Calculated properties

compound & space group & theory & result \\
\hline
C6Cl4O2 & P21/c & rVV10 & volume of the unit cell 391.9 Å³; number of formula units Z 2; volume per atom 16.33 Å³ \\
In3Al2Ga2SbAs6 & Cm & HSEsol & volume of the unit cell (Z = 2) 707.3 Å³ \\
tetragonal KNa₂BN₂ & I4/mmm, no. 139 & DFT-r2SCAN & volume of the unit cell (Z = 2) 181.7 Å³; volume per atom 15.14 Å³ \\
trigonal AuCuSn₂ & P3̄m1, no. 164 & SevenNet-0 (machine-learned potential) & volume of the unit cell (Z = 1) 85.18 Å³ \\
tetragonal ZrGaSi₂ & I4/mmm, no. 139 & TM & volume of the unit cell (Z = 2) 126.1 Å³; volume per atom 15.76 Å³ \\
tetragonal Ga₂AlBN₄ & P4̄2m, no. 111 & DFT (LDA) & volume of the unit cell (Z = 1) 74.68 Å³; volume per atom 9.335 Å³ \\
Sr2Au3Ga & Pmm2 & DFT-r2SCAN & volume of the unit cell (Z = 1) 151.8 Å³ \\
monoclinic Rb₃Dy₂YS₆ & C2/m, no. 12 & r2SCAN+rVV10 & volume of the unit cell (24 atoms) 645.4 Å³ \\
diamond-cubic Ge & Fd-3m & PET-OMat-S (machine-learned potential) & volume of the unit cell (8 atoms) 191.9 Å³ \\
hexagonal Hg₃AsSe₄Cl & P6₃mc, no. 186 & rev-vdW-DF2 & volume of the unit cell 489.1 Å³; number of atoms in the cell 18 \\
trigonal Hg₅MgSe₂Te₄ & P3m1, no. 156 & DFT-r2SCAN & volume of the unit cell 398.4 Å³; number of atoms in the cell 12 \\
Nb6MnIn & Pm-3 & rMS-RPBEl & volume of the unit cell 138.6 Å³; number of formula units Z 1 \\
AuAl & P213 & PET-OMAD-S (machine-learned potential) & volume of the unit cell (Z = 4) 130.4 Å³ \\
orthorhombic ZnGeAsP & I2₁2₁2₁, no. 24 & DFT-PBE & volume of the unit cell (16 atoms) 350.7 Å³; volume per atom 21.92 Å³ \\
orthorhombic U₂TlSe₆ & Immm, no. 71 & CHGNet 0.3.0 (machine-learned potential) & volume of the unit cell 495.8 Å³; number of formula units Z 2 \\
Nb6C2ON3 & Cm & DFT-r2SCAN & volume of the unit cell 281.1 Å³; number of formula units Z 2 \\
orthorhombic Fe₇Co & Cmmm, no. 65 & PET-OMat-S (machine-learned potential) & volume of the unit cell (16 atoms) 182.9 Å³ \\
Mg3As2 & Pn-3m & PBE+D3 & volume of the unit cell (Z = 2) 230.7 Å³ \\
half-Heusler TiFeSb & - & DFT-PBEsol & volume of the unit cell (12 atoms) 202.5 Å³ \\
orthorhombic Mn₂AuPdNi₄ & Pmmm, no. 47 & DFT-PBEsol & volume of the unit cell 98.73 Å³; number of formula units Z 1; volume per atom 12.34 Å³ \\
triclinic BaFe₂(PO₄)₂ & P1̄, no. 2 & DFT-r2SCAN & volume of the unit cell 159.9 Å³; number of atoms in the cell 13; volume per atom 12.30 Å³ \\
CaO2 & Immm & GAM & volume of the unit cell (Z = 2) 79.55 Å³ \\
monoclinic LaBiSbO₆ & P2₁/c, no. 14 & r2SCAN+rVV10 & volume of the unit cell 1000 Å³; number of formula units Z 8; volume per atom 13.89 Å³ \\
chalcopyrite AgInS2 & I-42d & DFT-r2SCAN & volume of the unit cell 393.9 Å³; number of atoms in the cell 16 \\
tetragonal Sr₃Ta₂O₈ & I4₁/a, no. 88 & DFT-r2SCAN & volume of the unit cell (Z = 8) 1506 Å³ \\
Be2Ge2P3As & C2 & DFT (LDA) & volume of the unit cell 279.6 Å³; number of atoms in the cell 16 \\
Mg2AlGaTe2Se3 & C2/m & PET-OMAD-S+D3(BJ) (machine-learned potential) & volume of the unit cell (36 atoms) 867.9 Å³; volume per atom 24.11 Å³ \\
orthorhombic SrTcO₃ & Pnma, no. 62 & DFT-r2SCAN & volume of the unit cell 247.4 Å³; number of atoms in the cell 20 \\
orthorhombic HfTaTi₂O₈ & Cmm2, no. 35 & MACE-MPA-0 (machine-learned potential) & volume of the unit cell 278.6 Å³; number of formula units Z 2; volume per atom 11.61 Å³ \\
orthorhombic SrHfO₃ & Pnma, no. 62 & DFT-PBEsol & volume of the unit cell (Z = 4) 269.6 Å³; volume per atom 13.48 Å³ \\
BaPdLi2 & R-3m & DFT-HSE06 & volume of the unit cell (hexagonal axes) 311.4 Å³; number of atoms in the cell 12 \\
cubic LaScGa₂ & Fm3̄m, no. 225 & PET-OMAD-S (machine-learned potential) & volume of the unit cell 350.4 Å³; number of atoms in the cell 16; volume per atom 21.90 Å³ \\